{"compound": "Mo₂BP", "space_group": "P6₃/mmc", "method": "AM05", "volume of the conventional unit cell [Å³]": 100.7, "number of formula units Z": 2}
{"compound": "MoRh18Zn10B8", "space_group": "P4/mbm", "method": "r²SCAN", "volume of the conventional unit cell [Å³]": 905.0, "number of formula units Z": 2}
{"compound": "NiKH₃", "space_group": "Pm-3m", "method": "r²SCAN", "volume of the conventional unit cell [Å³]": 48.80, "number of atoms in the cell": 5, "volume per atom [Å³]": 9.760}
{"compound": "K₂O", "space_group": "C2/m", "method": "HSE06", "volume of the conventional unit cell [Å³]": 725.8, "number of formula units Z": 8}